Calculations on EuCuCoP2 (I-4m2) with MACE-MPA-0 (machine-learned potential) yield an elastic stiffness coefficient c44 of 69.39 GPa, a Poisson's ratio (Voigt–Reuss–Hill average) of 0.233, a longitudinal wave velocity of the polycrystalline aggregate of 4.731 km/s, an aggregate shear-wave velocity VS of 2.790 km/s and an elastic-constant Debye temperature TD of 370.1 K.
Calculations on InAl₅As₃Bi₃ (P3m1, no. 156) with PET-OMAD-S (machine-learned potential) yield an elastic stiffness coefficient c44 of 22.60 GPa, a Poisson's ratio (Voigt–Reuss–Hill average) of 0.289, a longitudinal wave velocity of the polycrystalline aggregate of 3.891 km/s, an aggregate shear-wave velocity VS of 2.119 km/s and an elastic-constant Debye temperature TD of 231.5 K.